First-principles data

PBEsol+DMFT predicts that Ti3Mo2Si2C7 [R3m, No. 160] has an electronic heat capacity coefficient γ of 5.66 mJ/(mol K²).
PBEsol+DMFT predicts that RuPd3Ge2Si2 [P4mm, No. 99] (under biaxial strain of +1.5% in the (001) plane) has an electronic heat capacity coefficient γ of 19.648 mJ/(mol K²).
PBEsol+DMFT predicts that intermetallic CoNi2Pd [R-3m, No. 166] has an electronic heat capacity coefficient γ of 78.44 mJ/(mol K²).
PBEsol+DMFT predicts that CaRh3Sn2 [P6/mmm] has an electronic heat capacity coefficient γ of 7.944 mJ/(mol K²).